Q: What does r2SCAN+rVV10 give for Ba2Ca2BiSbS (I4mm)?
A: The bulk-to-shear modulus ratio is 1.49, the speed of longitudinal sound waves is 3.86 km s⁻¹, the sound velocity v_T (shear mode) is 2.29 km s⁻¹, the average sound velocity is 2.54 km s⁻¹, the θ_Debye is 230 K and the amorphous limit of the lattice thermal conductivity is 0.44 W/mK.